First-principles data

Within DFT (r2SCAN), tetragonal Mg$_{2}$Pt$_{5}$ZnSi$_{2}$ in P4/mbm is found to have a states at the Fermi level per eV per atom of its element (Pt 5d) of 0.37, a states at the Fermi level per eV per atom of its element (Zn 3d) of 0.016 and a states at the Fermi level per eV per atom of its element (Si 3p) of 0.47.
Within DFT (r2SCAN), a (11$\bar{2}$0)-oriented rhombohedral La$_{2}$Cr$_{2}$Co$_{12}$Si$_{3}$ surface in R$\bar{3}$m is found to have a surface energy of 1.80 J/m².